Calculated properties

We ran HSE06 on Ga2Sb (space group P6_3/mmc, #194) ([0001] axis strained uniaxially by +1.2%) and found that its lowest q = 0 optical phonon frequency ν_opt (minus sign if imaginary) is -28.55 1/cm.